First-principles data

ZnB₃O₄(OH)₃ [P2₁/c] was studied in DFT-r2SCAN, where its V_zz at the Zn nucleus equals 4.26 ×10²¹ V/m², its η of the EFG at Zn equals 0.20, its size of the Zn NMR quadrupolar coupling C_Q equals 12.6 MHz and its highest Zn NQR frequency equals 3.74 MHz.

Within DFT-r2SCAN, Pd₅AuP [P4/mmm] is found to have a V_zz at the P nucleus of 0.55 ×10²¹ V/m² and a η of the EFG at P of 0.00.

TiNb₂Se₆ [C2/m] was studied in r2SCAN+rVV10, where its V_zz at the Ti nucleus equals -3.17 ×10²¹ V/m², its η of the EFG at Ti equals 0.38, its size of the Ti NMR quadrupolar coupling C_Q equals 18.9 MHz, its highest Ti NQR frequency equals 4.00 MHz, its V_zz at the Nb nucleus equals -6.90 ×10²¹ V/m² and its η of the EFG at Nb equals 0.19.

Within DFT-r2SCAN, Ba₂PtAu₆Bi [C2/m] is found to have a V_zz at the Ba nucleus of 3.67 ×10²¹ V/m², a η of the EFG at Ba of 0.63, a size of the Ba NMR quadrupolar coupling C_Q of 20.9 MHz, a highest Ba NQR frequency of 11.1 MHz, a V_zz at the Bi nucleus of 58.1 ×10²¹ V/m² and a η of the EFG at Bi of 0.79.

Within DFT-r2SCAN, Y₃BeCrS₇ [P6₃] is found to have a V_zz at the Cr nucleus of -1.08 ×10²¹ V/m², a η of the EFG at Cr of 0.00, a size of the Cr NMR quadrupolar coupling C_Q of 3.91 MHz and a highest Cr NQR frequency of 1.95 MHz.

C₁₆H₁₁NO₂ [P1̄] was studied in r2SCAN+rVV10, where its V_zz at the N nucleus equals -4.13 ×10²¹ V/m², its η of the EFG at N equals 0.57, its size of the N NMR quadrupolar coupling C_Q equals 2.04 MHz and its highest N NQR frequency equals 1.82 MHz.

Within DFT-r2SCAN, CoRuAs6 [C2/m] is found to have a V_zz at the Co nucleus of 0.67 ×10²¹ V/m², a η of the EFG at Co of 0.73, a size of the Co NMR quadrupolar coupling C_Q of 6.76 MHz, a highest Co NQR frequency of 1.37 MHz, a V_zz at the Ru nucleus of 7.13 ×10²¹ V/m² and a η of the EFG at Ru of 0.25.

Sc2ZrGa3 [Cmmm] was studied in DFT-r2SCAN, where its V_zz at the Sc nucleus equals -0.27 ×10²¹ V/m², its η of the EFG at Sc equals 0.60, its size of the Sc NMR quadrupolar coupling C_Q equals 1.43 MHz, its highest Sc NQR frequency equals 0.294 MHz, its V_zz at the Zr nucleus equals -2.29 ×10²¹ V/m² and its η of the EFG at Zr equals 0.68.

LiCuCl₄ [P2₁/c] was studied in r2SCAN+rVV10, where its V_zz at the Li nucleus equals -0.041 ×10²¹ V/m², its η of the EFG at Li equals 0.97, its size of the Li NMR quadrupolar coupling C_Q equals 0.040 MHz, its highest Li NQR frequency equals 0.023 MHz, its V_zz at the Cu nucleus equals -15.6 ×10²¹ V/m² and its η of the EFG at Cu equals 0.01.

Cu2Ag3Au4 [C2/m] was studied in DFT-r2SCAN, where its V_zz at the Cu nucleus equals 0.95 ×10²¹ V/m², its η of the EFG at Cu equals 0.38, its size of the Cu NMR quadrupolar coupling C_Q equals 5.07 MHz and its highest Cu NQR frequency equals 2.59 MHz.

Within DFT-r2SCAN, NdRhSi₃ [I4mm] is found to have a V_zz at the Rh nucleus of -3.36 ×10²¹ V/m² and a η of the EFG at Rh of 0.00.

Y₂ZrN₃ [I4/mmm] was studied in DFT-r2SCAN, where its V_zz at the Y nucleus equals 3.06 ×10²¹ V/m², its η of the EFG at Y equals 0.00, its V_zz at the Zr nucleus equals -9.18 ×10²¹ V/m², its η of the EFG at Zr equals 0.00, its size of the Zr NMR quadrupolar coupling C_Q equals 39.1 MHz and its highest Zr NQR frequency equals 11.7 MHz.

ZnSnVF₆ [P3̄1c] was studied in r2SCAN+U, where its V_zz at the V nucleus equals 0.68 ×10²¹ V/m², its η of the EFG at V equals 0.00, its size of the V NMR quadrupolar coupling C_Q equals 0.853 MHz, its highest V NQR frequency equals 0.183 MHz, its V_zz at the F nucleus equals -6.20 ×10²¹ V/m² and its η of the EFG at F equals 0.36.

Zr₆CN₅ [C2/m] was studied in DFT-r2SCAN, where its V_zz at the C nucleus equals -0.10 ×10²¹ V/m² and its η of the EFG at C equals 0.50.

RbKHgZnAs₂ [P3m1] was studied in r2SCAN+rVV10, where its V_zz at the Rb nucleus equals -3.44 ×10²¹ V/m², its η of the EFG at Rb equals 0.00, its size of the Rb NMR quadrupolar coupling C_Q equals 11.1 MHz, its highest Rb NQR frequency equals 5.55 MHz, its V_zz at the K nucleus equals -0.76 ×10²¹ V/m² and its η of the EFG at K equals 0.00.

CsYMnCl6 [P312] was studied in r2SCAN+U+rVV10, where its V_zz at the Cs nucleus equals -5.28 ×10²¹ V/m², its η of the EFG at Cs equals 0.00, its size of the Cs NMR quadrupolar coupling C_Q equals 0.438 MHz, its highest Cs NQR frequency equals 0.094 MHz, its V_zz at the Y nucleus equals 0.51 ×10²¹ V/m² and its η of the EFG at Y equals 0.00.

Ca5LaIn6 [Cmmm] was studied in DFT-r2SCAN, where its V_zz at the La nucleus equals 1.78 ×10²¹ V/m², its η of the EFG at La equals 0.95, its size of the La NMR quadrupolar coupling C_Q equals 8.88 MHz and its highest La NQR frequency equals 1.72 MHz.

Within DFT-r2SCAN, Ba₄GaON₃ [Pbca] is found to have a V_zz at the Ga nucleus of 20.6 ×10²¹ V/m², a η of the EFG at Ga of 0.19, a size of the Ga NMR quadrupolar coupling C_Q of 85.2 MHz, a highest Ga NQR frequency of 42.9 MHz, a V_zz at the O nucleus of 1.51 ×10²¹ V/m² and a η of the EFG at O of 0.65.

Cu₂WTe₄ [P4̄2m] was studied in r2SCAN+rVV10, where its V_zz at the Cu nucleus equals 1.70 ×10²¹ V/m², its η of the EFG at Cu equals 0.93, its size of the Cu NMR quadrupolar coupling C_Q equals 9.04 MHz, its highest Cu NQR frequency equals 5.13 MHz, its V_zz at the W nucleus equals -0.30 ×10²¹ V/m² and its η of the EFG at W equals 0.00.

Within DFT-r2SCAN, MgCuAl3 [Pnma] is found to have a V_zz at the Mg nucleus of 0.79 ×10²¹ V/m², a η of the EFG at Mg of 0.43, a size of the Mg NMR quadrupolar coupling C_Q of 3.80 MHz, a highest Mg NQR frequency of 1.10 MHz, a V_zz at the Cu nucleus of 0.65 ×10²¹ V/m² and a η of the EFG at Cu of 0.86.

Tl₂GeS₃ [P1̄] was studied in r2SCAN+rVV10, where its V_zz at the Ge nucleus equals -6.90 ×10²¹ V/m², its η of the EFG at Ge equals 0.97, its size of the Ge NMR quadrupolar coupling C_Q equals 32.7 MHz and its highest Ge NQR frequency equals 5.01 MHz.

C14 Laves phase Mg₂Cu₃Si was studied in DFT-r2SCAN, where its V_zz at the Mg nucleus equals -0.73 ×10²¹ V/m², its η of the EFG at Mg equals 0.00, its size of the Mg NMR quadrupolar coupling C_Q equals 3.53 MHz, its highest Mg NQR frequency equals 1.06 MHz, its V_zz at the Cu nucleus equals -3.52 ×10²¹ V/m² and its η of the EFG at Cu equals 0.19.

CaMgIn₆ [P6̄m2] was studied in DFT-r2SCAN, where its V_zz at the Ca nucleus equals 1.22 ×10²¹ V/m², its η of the EFG at Ca equals 0.00, its size of the Ca NMR quadrupolar coupling C_Q equals 1.20 MHz, its highest Ca NQR frequency equals 0.257 MHz, its V_zz at the Mg nucleus equals 0.10 ×10²¹ V/m² and its η of the EFG at Mg equals 0.00.

Within DFT-r2SCAN, Sc₂HfPt₃Ge₃ [Amm2] is found to have a V_zz at the Sc nucleus of -0.45 ×10²¹ V/m², a η of the EFG at Sc of 0.08, a size of the Sc NMR quadrupolar coupling C_Q of 2.39 MHz and a highest Sc NQR frequency of 0.512 MHz.